Computed values

K₂AlH₅ (P4/mmm, No. 123) | DFT-PBEsol | unit cell volume: 120.3 Å³ | number of atoms in the cell: 8 | volume per atom: 15.04 Å³
Ga₂Ti₄N₃ (P3̄m1, No. 164) | DFT-r2SCAN | unit cell volume (Z = 1): 107.2 Å³